Computed values

Crystal	Space group	Theory	Result
CdSn2SeTe2	#11	PET-OMat-S (machine-learned potential)	unit cell volume (12 atoms) 359.0 Å³
Sc4As2O	I4/mmm	r2SCAN+rVV10	unit cell volume (Z = 2) 245.4 Å³
La3Si6N11	#100	r2SCAN meta-GGA	unit cell volume (40 atoms) 504.4 Å³
CoMnSi2	#12	r2SCAN meta-GGA	unit cell volume (8 atoms) 82.66 Å³